Simulation summary

Crystal & Symmetry & Method & Remark & Result \\
\hline
triclinic LaMgNiN$_{3}$ & P$\bar{1}$, no. 2 & DFT (r2SCAN) & - & unit-cell volume (48 atoms) 728.2 Å³ \\
orthorhombic KNaSr$_{3}$Ir$_{8}$Si$_{8}$ & Cmmm, no. 65 & r²SCAN+rVV10 & - & unit cell volume (84 atoms) 1564 Å³ \\
trigonal Ni$_{2}$PtAl$_{3}$ & P$\bar{3}$m1, no. 164 & DFT (r2SCAN) & - & cell volume V (Z = 2) 152.4 Å³ \\
SrAl2HfO6 & I-42m & DFT (r2SCAN) & - & unit cell volume (Z = 2) 201.6 Å³; volume per atom 10.08 Å³ \\
hexagonal GdNiGeH$_{2}$ & P6$_{3}$/mmc, no. 194 & DFT (r2SCAN) & - & cell volume V 118.3 Å³; number of atoms in the cell 10 \\
tetragonal Cu$_{2}$InO$_{4}$ & I4$_{1}$/a, no. 88 & DFT-PBEsol & doubtful & cell volume (28 atoms) 288.1 Å³ \\
hexagonal AlSbO$_{4}$ & P6$_{3}$mc, no. 186 & DFT-PBEsol & - & volume of the unit cell (Z = 2) 284.7 Å³ \\
orthorhombic GeSiC & Imm2, no. 44 & GFN1-xTB (tight binding) & - & unit-cell volume (12 atoms) 184.7 Å³ \\
orthorhombic Hf$_{3}$TiC$_{2}$N$_{2}$ & Cmmm, no. 65 & DFT (r2SCAN) & - & unit cell volume (16 atoms) 185.0 Å³ \\
cubic TiCo$_{2}$Be & Fm$\bar{3}$m, no. 225 & DFT (r2SCAN) & - & unit cell volume (Z = 4) 170.2 Å³ \\
Ba2SrTi3O9 & Pm & rigid-ion Morse (force field) & doubtful & unit cell volume 188.6 Å³; number of atoms in the cell 15; volume per atom 12.57 Å³ \\
trigonal HfZr$_{2}$N$_{3}$ & P$\bar{3}$m1, no. 164 & PET-OMAD-S (machine-learned potential) & - & unit-cell volume (Z = 1) 69.87 Å³ \\
monoclinic Cu$_{3}$AgZn$_{2}$Ge$_{2}$Se$_{8}$ & C2, no. 5 & PET-OMat-S (machine-learned potential) & - & unit cell volume 746.0 Å³; number of formula units Z 2 \\
monoclinic La$_{3}$Si$_{2}$O$_{8}$Cl & C2/c, no. 15 & DFT (r2SCAN) & - & cell volume V 832.2 Å³; number of atoms in the cell 56; volume per atom 14.86 Å³ \\
trigonal Bi$_{7}$ZnGe$_{8}$Te$_{20}$ & P3m1, no. 156 & r²SCAN+D4 & - & volume of the unit cell 1118 Å³; number of atoms in the cell 36; volume per atom 31.06 Å³ \\
tetragonal GdCo$_{2}$B$_{2}$ & I4/mmm, no. 139 & DFT (r2SCAN) & - & cell volume V (10 atoms) 120.0 Å³; volume per atom 12.00 Å³ \\
ZrZn & Pm-3m & DFT (r2SCAN) & - & volume of the unit cell (2 atoms) 36.74 Å³ \\
Au3NbSe2Te2 & Cmm2 & DFT-PBEsol & - & volume of the unit cell (Z = 2) 450.6 Å³ \\
TiTaCoAl5 & P4/mmm & PET-OMat-S (machine-learned potential) & not the ground state & unit cell volume 123.3 Å³; number of formula units Z 1 \\
tetragonal SrLa$_{4}$ & I4/mmm, no. 139 & DFT (r2SCAN) & - & unit cell volume (Z = 2) 404.4 Å³ \\
rhombohedral Pd$_{4}$Mo & R$\bar{3}$m, no. 166 & optB86b-vdW & - & cell volume V (hexagonal axes, Z = 3) 225.3 Å³ \\
rhombohedral Pb$_{5}$Ta$_{4}$O$_{15}$ & R$\bar{3}$m, no. 166 & hybrid DFT (HSE06) & - & volume of the conventional unit cell (hexagonal axes) 1014 Å³; number of atoms in the cell 72 \\
tetragonal CoAgCu$_{2}$ & I4/mmm, no. 139 & DFT-PBEsol & not the ground state & unit-cell volume (8 atoms) 100.1 Å³ \\
Pb3Zn2S4Se & R3m & DFT-PBEsol & - & unit-cell volume (hexagonal axes) 757.5 Å³; number of formula units Z 3 \\